Simulation summary

## monoclinic Nb2Se3 (space group No. 11)
Meep, on r2SCAN results
wire-grid polarisation extinction ratio for 365 nm light: 26.2 dB
wire-grid transmission for the passed polarisation at 365 nm: 66 %